We ran r2SCAN meta-GGA on Au3Sb in Pm-3m and found that its density of states at the Fermi level is 0.31 per eV per atom.
We ran r2SCAN meta-GGA on RhPt2Cu8 in C2/m and found that its density of states at the Fermi level is 0.36 per eV per atom.